Simulation summary

[HSE06 hybrid DFT] Sr2ZnRhO6 (I4/m): calculated E_gap = 1.27 eV
[r²SCAN+rVV10] TaNb2Te5 (C2/m): calculated E_gap = 0.00 eV
[r2SCAN meta-GGA] NbVC2 (Pmmn), (2,2) superlattice: calculated E_gap = 0.00 eV
[HSE06 hybrid DFT] NaCd2InTe4 (I-42m): calculated E_gap = 1.76 eV
[r2SCAN meta-GGA] V2Pd6Cu (Fmmm): calculated E_gap = 0.00 eV
[HSE06 hybrid DFT] Cs2Cd2SPo2 (C2/m), uniaxial [001] strain of +3%: calculated E_gap = 1.71 eV
[HSE06 hybrid DFT] MgAl2O4 (R3m): calculated E_gap = 6.49 eV
[r²SCAN+rVV10] C13H9NO6 (P-1): calculated E_gap = 2.29 eV
[HSE06 hybrid DFT] CsSr2PaO5 (Immm): calculated E_gap = 5.18 eV
[GW (G₀W₀@HSE06)] GeH4 (C2/c): calculated E_gap = 3.12 eV
[HSE06 hybrid DFT] SrZn2InGa (I4mm): calculated E_gap = 0.00 eV
[HSE06 hybrid DFT] (NH4)2C6O8N6 (C2/m): calculated E_gap = 1.64 eV